Simulation summary

Formula	System	Functional	Remark	Δφ_Bn, doped minus clean interface [eV]
Si(111)/TiSi(001) heterointerface with S atoms occupying Si sites	impurity sheet density 0.49×10¹⁴ cm⁻²	r²SCAN	an idealized interface; this method failed its lab check	-0.03
Se in place of As at the interface of Pt(001) on GaAs(001)	1.56×10¹⁴ per cm²	HSE	a coarse k-mesh; a lone dopant may differ; an idealized interface; the same calculation in r2SCAN failed its lab check on Si and Ge	0.03